r²SCAN+rVV10 predicts that chalcopyrite CuAlTe2 (for T = 300 K) has a median mean free path of heat-carrying phonons of 200 nm, a median v_g of heat-carrying phonons of 2.1 km/s and a median lifetime of heat-carrying phonons of 86 ps.
r2SCAN meta-GGA gives BeAl2O4 in Pnma (at 300 K) a median mean free path of heat-carrying phonons of 46 nm, a median v_g of heat-carrying phonons of 6.3 km/s and a median lifetime of heat-carrying phonons of 7.0 ps.
r2SCAN meta-GGA predicts that Cu2B2Se3S in C2 (for T = 300 K) has a median mean free path of heat-carrying phonons of 130 nm, a median v_g of heat-carrying phonons of 3.0 km/s and a median lifetime of heat-carrying phonons of 37 ps.
r²SCAN+rVV10 predicts that CsTmZnSe3 in Cmcm (at 300 K) has a median mean free path of heat-carrying phonons of 16 nm, a median v_g of heat-carrying phonons of 1.5 km/s and a median lifetime of heat-carrying phonons of 11 ps.
r2SCAN meta-GGA predicts that SbO2F in C2/c (at 300 K) has a median mean free path of heat-carrying phonons of 52 nm, a median v_g of heat-carrying phonons of 4.2 km/s and a median lifetime of heat-carrying phonons of 12 ps.
r2SCAN meta-GGA gives Ba3Si6O12N2 in P-3 (at 600 K) a median mean free path of heat-carrying phonons of 2.5 nm, a median v_g of heat-carrying phonons of 2.3 km/s and a median lifetime of heat-carrying phonons of 1.9 ps.
r2SCAN meta-GGA gives chalcopyrite MgSiN2 (for T = 600 K) a median mean free path of heat-carrying phonons of 43 nm, a median v_g of heat-carrying phonons of 5.8 km/s and a median lifetime of heat-carrying phonons of 6.3 ps.
r²SCAN+rVV10 predicts that YAlSe3 in Pm (for T = 600 K) has a median mean free path of heat-carrying phonons of 4.4 nm, a median v_g of heat-carrying phonons of 1.6 km/s and a median lifetime of heat-carrying phonons of 2.8 ps.